Computed values

Task: estimate the band alignment in G0W0 (on r²SCAN's bands) result for the SSiTe (100) surface (P2_1/c).
Answer: E_vac − E_VBM (G0W0, lowest-energy surface) 6.70 eV and surface one-shot GW electron affinity at the most stable facet 3.43 eV

Task: estimate the band alignment in G0W0 (on r²SCAN's bands) result for the (001) surface of TlLaZrO4 (P4/nmm).
Answer: E_vac − E_VBM (G0W0, lowest-energy surface) 5.19 eV and depth of the G0W0 quasiparticle conduction band edge below the vacuum level 1.74 eV

Task: estimate the band alignment in G0W0 (on r²SCAN's bands) result for the Cd7Cl2S6 (001) surface (P-4m2).
Answer: E_vac − E_VBM (G0W0, lowest-energy surface) 8.16 eV and depth of the G0W0 quasiparticle conduction band edge below the vacuum level 5.50 eV

Q: What does band alignment in G0W0 (on r²SCAN's bands) give for the Ba2O7Si2Zn (110) surface (C2/c) (remark: about 2.9 eV less on a face of like energy)?
A: The E_vac − E_VBM (G0W0, lowest-energy surface) is 8.58 eV.

Task: estimate the band alignment in G0W0 (on r²SCAN's bands) result for the KDA (110) surface (Fdd2).
Answer: E_vac − E_VBM (G0W0, lowest-energy surface) 9.26 eV and surface one-shot GW electron affinity at the most stable facet 1.49 eV

Q: What does band alignment in G0W0 (on r²SCAN's bands) give for the AlBa2NdO5 (10-1) surface (P2_1) (remark: 4f levels left out)?
A: The E_vac − E_VBM (G0W0, lowest-energy surface) is 6.81 eV and the depth of the G0W0 quasiparticle conduction band edge below the vacuum level is 0.80 eV.